According to r2SCAN+rVV10, La3SnAs [Pnma] has a ΔE_hull of 45 meV/atom, a cohesive energy (E_coh) of 4.99 eV atom⁻¹, a N(E_F) of 0.67 per eV per atom, a γ_bare of 7.95 mJ/(mol K²), a volumetric mass density of 6.34 g cm⁻³ and a ΔE_f with SOC of -1.148 eV atom⁻¹.
At the r2SCAN meta-GGA level, tetragonal Zr4MnRu3 [P4/mmm] shows a ΔE_hull of 38 meV/atom, a cohesive energy (E_coh) of 6.14 eV atom⁻¹, a N(E_F) of 0.50 per eV per atom, a γ_bare of 9.52 mJ/(mol K²) and a volumetric mass density of 8.53 g cm⁻³.
At the r2SCAN meta-GGA level, Zr2CuIn [I4/mmm] shows a ΔE_hull of 68 meV/atom, a cohesive energy (E_coh) of 4.70 eV atom⁻¹, a N(E_F) of 0.82 per eV per atom, a γ_bare of 7.76 mJ/(mol K²) and a volumetric mass density of 7.71 g cm⁻³.
At the r2SCAN meta-GGA level, InTiSe2 [P-6m2] shows a ΔE_hull of 100 meV/atom, a cohesive energy (E_coh) of 3.96 eV atom⁻¹, a N(E_F) of 0.27 per eV per atom, a γ_bare of 2.60 mJ/(mol K²) and a volumetric mass density of 5.89 g cm⁻³.
At the r2SCAN+rVV10 level, monoclinic TlAuNpTe3 [P21/m] shows a ΔE_hull of 47 meV/atom, a cohesive energy (E_coh) of 3.76 eV atom⁻¹, a N(E_F) of 0.34 per eV per atom, a γ_bare of 4.74 mJ/(mol K²), a volumetric mass density of 8.71 g cm⁻³ and a ΔE_f with SOC of -0.618 eV atom⁻¹.
According to r2SCAN meta-GGA, monoclinic Sc2ZnSi2 [C2/m] has a ΔE_hull of 40 meV/atom, a cohesive energy (E_coh) of 4.44 eV atom⁻¹, a N(E_F) of 0.50 per eV per atom, a γ_bare of 5.85 mJ/(mol K²) and a volumetric mass density of 4.10 g cm⁻³.
At the r2SCAN meta-GGA level, rhombohedral LaNiPdZn [R3m] shows a ΔE_hull of 48 meV/atom, a cohesive energy (E_coh) of 4.08 eV atom⁻¹, a N(E_F) of 0.49 per eV per atom, a γ_bare of 4.60 mJ/(mol K²) and a volumetric mass density of 7.95 g cm⁻³.
According to r2SCAN meta-GGA, tetragonal La2Pt4ZnGa3 [P-4m2] has a ΔE_hull of 3 meV/atom, a cohesive energy (E_coh) of 5.08 eV atom⁻¹, a N(E_F) of 0.76 per eV per atom, a γ_bare of 17.8 mJ/(mol K²), a volumetric mass density of 11.41 g cm⁻³ and a ΔE_f with SOC of -1.011 eV atom⁻¹.
At the r2SCAN meta-GGA level, orthorhombic HoNiGa2 [Cmcm] shows a ΔE_hull of 0.0 meV/atom, a N(E_F) of 0.36 per eV per atom, a γ_bare of 3.44 mJ/(mol K²) and a volumetric mass density of 8.99 g cm⁻³.
According to r2SCAN+U+rVV10, trigonal Rb3Ag2CrBr9 [P-3m1] has a ΔE_hull of 25 meV/atom, a N(E_F) of 0.16 per eV per atom, a γ_bare of 5.5 mJ/(mol K²) and a volumetric mass density of 4.59 g cm⁻³.
At the r2SCAN meta-GGA level, Cu3Pt3S8 [R-3m] shows a ΔE_hull of 8 meV/atom, a cohesive energy (E_coh) of 4.13 eV atom⁻¹, a N(E_F) of 0.21 per eV per atom, a γ_bare of 6.9 mJ/(mol K²), a volumetric mass density of 6.78 g cm⁻³ and a ΔE_f with SOC of -0.394 eV atom⁻¹.
According to r2SCAN meta-GGA, cubic Ti3AlO [Pm-3m] has a ΔE_hull of 85 meV/atom, a cohesive energy (E_coh) of 5.40 eV atom⁻¹, a N(E_F) of 0.99 per eV per atom, a γ_bare of 11.60 mJ/(mol K²) and a volumetric mass density of 4.47 g cm⁻³.